First-principles data

r²SCAN+SOC gives GePb<sub>5</sub>Sn<sub>2</sub> (Imm2) a conventional cell volume of 1209 Å³ and a number of atoms in the cell of 32.

PET-OMAD-S (machine-learned potential) gives hexagonal AlPdY a cell volume (Z = 3) of 174.3 Å³.

r2SCAN gives Al<sub>2</sub>GaMgZn (I4mm) a unit cell volume of 179.6 Å³ and a number of formula units Z of 2.

HISS predicts that CaGe<sub>2</sub>Rh<sub>3</sub> (P6/mmm) has a unit-cell volume (Z = 1) of 101.0 Å³.

optB88-vdW gives InPt (Pm-3m) a cell volume V (2 atoms) of 37.05 Å³.

r2SCAN predicts that HfTa11Si24 (C2) has a unit cell volume of 1045 Å³ and a number of atoms in the cell of 72.

HSEsol gives Mo<sub>4</sub>Nb<sub>3</sub>Ti (P4/mmm) a cell volume V (8 atoms) of 127.0 Å³.

PET-OMAD-S (machine-learned potential) predicts that AgInTe2 (R3m) has a unit cell volume (hexagonal axes) of 319.0 Å³, a number of formula units Z of 3 and a volume per atom of 26.58 Å³.

r2SCAN predicts that C14 HfAl2 (P63/mmc) has a unit cell volume (12 atoms) of 204.4 Å³ and a volume per atom of 17.03 Å³.

BEEF-vdW predicts that ordered Hf<sub>0.5</sub>Ti<sub>0.5</sub>Cu<sub>2</sub>Al (P-6m2) has a conventional cell volume (8 atoms) of 119.3 Å³.

r²SCAN+rVV10 gives Ag<sub>8</sub>Se (I4/mmm) a volume of the unit cell (Z = 2) of 313.9 Å³.

PBE predicts that CrN<sub>2</sub>Nb (P4/mmm) has a unit cell volume of 40.38 Å³ and a number of formula units Z of 1.

r2SCAN predicts that Mo<sub>2</sub>N<sub>2</sub>TiV (Amm2) has a cell volume (12 atoms) of 141.5 Å³.

PBEsol predicts that In2GaSb3 (P3m1) has a unit cell volume of 195.8 Å³ and a number of atoms in the cell of 6.

PBEsol gives simple cubic Sb a unit cell volume of 28.49 Å³ and a number of atoms in the cell of 1.

r2SCAN gives YCo2Si2 (I4/mmm) a cell volume V of 144.4 Å³, a number of formula units Z of 2 and a volume per atom of 14.44 Å³.

r2SCAN predicts that Co<sub>2</sub>Dy<sub>3</sub>Ga<sub>9</sub> (Immm) has a unit cell volume of 476.3 Å³, a number of formula units Z of 2 and a volume per atom of 17.01 Å³.

PBEsol predicts that tetragonal TaBaNO2 (P4mm, #99) has a cell volume (5 atoms) of 69.46 Å³ and a volume per atom of 13.89 Å³.

rVV10 predicts that ordered WSe<sub>0.25</sub>S<sub>0.75</sub>Te (Cm) has a unit cell volume (24 atoms) of 564.8 Å³.

r²SCAN+SOC gives AsCuTe (P-3m1) a conventional cell volume of 150.0 Å³ and a number of formula units Z of 2.

r2SCAN gives Mg<sub>4</sub>RbSb<sub>3</sub> (P4/mmm) a cell volume V (8 atoms) of 250.8 Å³ and a volume per atom of 31.35 Å³.

r2SCAN predicts that GaRbS<sub>4</sub>Zn<sub>2</sub> (C2/c) has a unit-cell volume (128 atoms) of 2956 Å³.

HSE06+D3 gives Al<sub>3</sub>Ga<sub>5</sub>SSe<sub>7</sub> (P3m1) a unit cell volume of 396.1 Å³ and a number of formula units Z of 1.

SevenNet-0 (machine-learned potential) gives MoPt<sub>2</sub> (C2/m) a unit cell volume (6 atoms) of 92.97 Å³.

PBEsol predicts that N<sub>11</sub>P<sub>6</sub>Rb<sub>3</sub> (P4bm) has a cell volume (40 atoms) of 485.2 Å³ and a volume per atom of 12.13 Å³.

r²SCAN+rVV10 predicts that C<sub>13</sub>H<sub>13</sub>N<sub>3</sub>O (Pc) has a unit-cell volume (60 atoms) of 545.4 Å³ and a volume per atom of 9.090 Å³.

r²SCAN+rVV10 gives MoNbSe<sub>5</sub> (P2<sub>1</sub>/m) a volume of the unit cell of 306.3 Å³ and a number of formula units Z of 2.

r2SCAN gives BaAl2O4 (I41/a) a unit cell volume (Z = 4) of 368.9 Å³.

rVV10 gives Cd<sub>2</sub>Mg<sub>3</sub>O<sub>6</sub>Zn (Amm2) a volume of the conventional unit cell (24 atoms) of 310.8 Å³.

LDA predicts that In<sub>2</sub>Na<sub>2</sub>S<sub>6</sub>Si (Cc) has a unit cell volume of 1032 Å³ and a number of atoms in the cell of 44.

HSE06 gives KCN (Pmmn) a volume of the conventional unit cell of 138.9 Å³, a number of atoms in the cell of 6 and a volume per atom of 23.15 Å³.

r2SCAN predicts that La4AgZn2Al (R-3m) has a conventional cell volume (hexagonal axes, 24 atoms) of 651.8 Å³.